Simulation summary

Pt3NiCaO8 (R-3m, #166) was studied in r²SCAN+U, where its band-gap shift per unit pressure equals 10.9 meV/GPa, its calculated change in band gap per unit volumetric strain equals -0.77 eV, its calculated volume deformation potential of the minimum direct band gap equals -0.68 eV, its d ln M/d ln V equals -0.03 and its incompressibility K equals 71.0 GPa. InCuLa2Se5 (Pnma, #62) was studied in r²SCAN, where its band-gap shift per unit pressure equals 18.8 meV/GPa, its calculated change in band gap per unit volumetric strain equals -1.28 eV, its calculated volume deformation potential of the minimum direct band gap equals -1.28 eV and its incompressibility K equals 68.1 GPa. Within r²SCAN, PdK3F6 (P21/c, #14) is found to have a band-gap shift per unit pressure of -23.2 meV/GPa, a calculated change in band gap per unit volumetric strain of 0.88 eV, a calculated volume deformation potential of the minimum direct band gap of 0.87 eV, a d ln M/d ln V of -0.01 and an incompressibility K of 37.9 GPa. Within r²SCAN, moskvinite-(Y) (YNa2KSi6O15) is found to have a band-gap shift per unit pressure of 72.3 meV/GPa, a calculated change in band gap per unit volumetric strain of -4.67 eV, a calculated volume deformation potential of the minimum direct band gap of -4.72 eV and an incompressibility K of 64.7 GPa. Within r²SCAN+rVV10, Ca3In2As4 (Pnnm) is found to have a band-gap shift per unit pressure of 23.5 meV/GPa, a calculated change in band gap per unit volumetric strain of -1.17 eV, a calculated volume deformation potential of the minimum direct band gap of -1.17 eV and an incompressibility K of 49.6 GPa. Within r²SCAN+rVV10, AlIn4CuSe8 (P-42m, #111) is found to have a band-gap shift per unit pressure of 67.7 meV/GPa, a calculated change in band gap per unit volumetric strain of -2.57 eV, a calculated volume deformation potential of the minimum direct band gap of -2.31 eV and an incompressibility K of 38.0 GPa. W3Te2Se4 (P3m1, #156) was studied in r²SCAN+rVV10, where its band-gap shift per unit pressure equals 56.2 meV/GPa, its calculated change in band gap per unit volumetric strain equals -1.90 eV, its calculated volume deformation potential of the minimum direct band gap equals -1.90 eV and its incompressibility K equals 33.8 GPa. Within r²SCAN, Gd3Al5O12 (Ia-3d) is found to have a band-gap shift per unit pressure of 0.9 meV/GPa, a calculated change in band gap per unit volumetric strain of -0.17 eV, a calculated volume deformation potential of the minimum direct band gap of -0.17 eV, a d ln M/d ln V of 0.02 and an incompressibility K of 185 GPa. Within r²SCAN+rVV10, Ba3InBi3 (Cmce) is found to have a band-gap shift per unit pressure of -46.7 meV/GPa, a calculated change in band gap per unit volumetric strain of 1.41 eV, a calculated volume deformation potential of the minimum direct band gap of 1.41 eV and an incompressibility K of 30.2 GPa. TlI3 (Pnma) was studied in r²SCAN+rVV10, where its band-gap shift per unit pressure equals -156 meV/GPa, its calculated change in band gap per unit volumetric strain equals 2.50 eV, its calculated volume deformation potential of the minimum direct band gap equals 2.11 eV and its incompressibility K equals 16.0 GPa. NiMgBaF6 (P-31c, #163) was studied in r²SCAN+U, where its band-gap shift per unit pressure equals 7.2 meV/GPa, its calculated change in band gap per unit volumetric strain equals -0.50 eV, its calculated volume deformation potential of the minimum direct band gap equals -0.52 eV, its d ln M/d ln V equals -0.01 and its incompressibility K equals 69.0 GPa. Within r²SCAN, PbTiP2O8 (C2/c, #15) is found to have a band-gap shift per unit pressure of -12.7 meV/GPa, a calculated change in band gap per unit volumetric strain of 0.72 eV, a calculated volume deformation potential of the minimum direct band gap of 0.50 eV and an incompressibility K of 57.1 GPa. Ag2BaSiTe3Se (P1, #1) was studied in r²SCAN+rVV10, where its band-gap shift per unit pressure equals -135 meV/GPa, its calculated change in band gap per unit volumetric strain equals 3.77 eV, its calculated volume deformation potential of the minimum direct band gap equals 3.77 eV and its incompressibility K equals 27.9 GPa. Mo2Cs3Cl9 (P63/mmc, #194) was studied in r²SCAN+U+rVV10, where its band-gap shift per unit pressure equals -55.9 meV/GPa, its calculated change in band gap per unit volumetric strain equals 0.89 eV, its calculated volume deformation potential of the minimum direct band gap equals 0.89 eV, its d ln M/d ln V equals 0.07 and its incompressibility K equals 16.0 GPa. Within r²SCAN, VCu3Se2S2 (Cmm2, #35) is found to have a band-gap shift per unit pressure of 6.6 meV/GPa, a calculated change in band gap per unit volumetric strain of -0.28 eV, a calculated volume deformation potential of the minimum direct band gap of -1.02 eV and an incompressibility K of 43.3 GPa. Within r²SCAN+U, Co2CuF6 (P42/mnm, #136) is found to have a band-gap shift per unit pressure of 2.2 meV/GPa, a calculated change in band gap per unit volumetric strain of -0.26 eV, a calculated volume deformation potential of the minimum direct band gap of -0.41 eV, a d ln M/d ln V of 0.07 and an incompressibility K of 120 GPa.